Calculations on the Li-Ga-Al compound LiGa₂Al (P4/mmm) with PBEsol with the coupling to phonons yield an electronic specific heat coefficient γ of 4.33 mJ/(mol K²).
With PBEsol with the coupling to phonons, we obtain for the Li-Sc-Tc compound LiSc₂Tc (Fm3̄m) an electronic specific heat coefficient γ of 7.05 mJ/(mol K²).
Calculations on the Ra-Ba-Pb compound RaBaPb₂ (Amm2) with PBEsol with the coupling to phonons yield an electronic specific heat coefficient γ of 3.99 mJ/(mol K²).
With PBEsol with the coupling to phonons, we obtain for the calcium ruthenium phosphide CaRu₂P₂ (I4/mmm) an electronic specific heat coefficient γ of 4.06 mJ/(mol K²).
With PBEsol with the coupling to phonons, we obtain for Ti2MoH2 (I4/mmm) an electronic specific heat coefficient γ of 13.52 mJ/(mol K²).
Calculations on As3 Ge1 Hf2 (P4̄m2) with PBEsol with the coupling to phonons yield an electronic specific heat coefficient γ of 6.76 mJ/(mol K²).
With PBEsol with the coupling to phonons, we obtain for the Zr-W-Tc compound ZrW₃Tc₄ (Im3̄m) an electronic specific heat coefficient γ of 22.12 mJ/(mol K²).
Calculations on the Y-Nb-Ru compound Y₂NbRu₃ (P4/mmm) with PBEsol with the coupling to phonons yield an electronic specific heat coefficient γ of 5.12 mJ/(mol K²).